[DFT (r2SCAN)] Sc2CoZn [Fm-3m]: Sc local moment = -0.23 Bohr magnetons, Co local moment = 1.50 Bohr magnetons, Zn local moment = -0.06 Bohr magnetons
[DFT (r2SCAN)] Y6RhAl2 [P-62m]: Rh local moment = 0.06 Bohr magnetons, Al local moment = -0.10 Bohr magnetons
[DFT (r2SCAN)] Ba3Ru2O7 [I4/mmm]: Ru local moment = 1.14 Bohr magnetons
[DFT (r2SCAN)] RhPd4Cu5 [P4/mmm]: Rh local moment = 0.94 Bohr magnetons
[DFT (r2SCAN)] Sc6Co5Pd [Cmmm]: Pd local moment = 0.10 Bohr magnetons
[r2SCAN+rVV10] CePuPBr2 [P3m1]: Ce local moment = -0.93 Bohr magnetons, Pu local moment = 4.93 Bohr magnetons, P local moment = -0.05 Bohr magnetons
[DFT (r2SCAN)] Yb2Te4O11 [C2/c]: Yb local moment = 0.94 Bohr magnetons
[r2SCAN+U] CeMnIrO6 [P-31c]: Mn local moment = 4.02 Bohr magnetons, Ir local moment = -0.91 Bohr magnetons, O local moment = -0.19 Bohr magnetons
[DFT (r2SCAN)] Hf4MnPd [P4/mmm]: Mn local moment = 3.80 Bohr magnetons
[DFT (r2SCAN)] Ba2NiPt4Sn3 [P-4m2]: Ni local moment = 0.99 Bohr magnetons
[DFT (r2SCAN)] Ti6MnRh5 [Cmmm]: Mn local moment = 0.59 Bohr magnetons
[r2SCAN+rVV10] La4IrTe3 [P2/c]: Ir local moment = -0.04 Bohr magnetons
[r2SCAN+U] EuCrAmZrO6 [F-43m]: Eu local moment = 6.61 Bohr magnetons, Cr local moment = 2.32 Bohr magnetons, Am local moment = 6.14 Bohr magnetons
[DFT (r2SCAN)] HfCo4Ru [F-43m]: Hf local moment = -0.30 Bohr magnetons, Co local moment = 1.85 Bohr magnetons, Ru local moment = 1.29 Bohr magnetons
[r2SCAN+U] Ra4CoRe2O12 [R-3m]: Co local moment = 2.67 Bohr magnetons
[DFT (r2SCAN)] V2CrFe [Fm-3m]: V local moment = -1.47 Bohr magnetons, Cr local moment = 1.80 Bohr magnetons, Fe local moment = 2.32 Bohr magnetons
[DFT (r2SCAN)] Sr3PuN4 [Fmm2]: Pu local moment = 2.10 Bohr magnetons
[DFT (r2SCAN)] CrNi5Ir6 [C2/m]: Cr local moment = -1.91 Bohr magnetons
[r2SCAN+U+rVV10] RbMnFe2Cl8 [C2/m]: Mn local moment = -4.41 Bohr magnetons, Fe local moment = 3.69 Bohr magnetons
[r2SCAN+rVV10] Cs2Gd2Bi2S [I4/mmm]: Gd local moment = 7.00 Bohr magnetons, Bi local moment = -0.11 Bohr magnetons, S local moment = -0.05 Bohr magnetons
[DFT (r2SCAN)] CuMnCr4Se8 [F-43m]: Cu local moment = -0.17 Bohr magnetons, Mn local moment = 4.10 Bohr magnetons, Cr local moment = 2.97 Bohr magnetons
[DFT (r2SCAN)] Tl2Zn3RuF12 [R-3m]: Ru local moment = 1.19 Bohr magnetons
[r2SCAN+U] Y4U2O11 [C2]: U local moment = 0.90 Bohr magnetons
[DFT (r2SCAN)] Ti7Ni6 [R-3m]: Ni local moment = 0.11 Bohr magnetons